When the vanadium tin sulfide VSnS₄ (P3̄m1, no. 164) is calculated with PBE+D3(BJ) (remark: another spin order may be lower), the net moment is 1.00 μB/formula unit. We ran PBE on α-lanthanum metaborate and found that its magnetic moment is 0.00 μB/formula unit.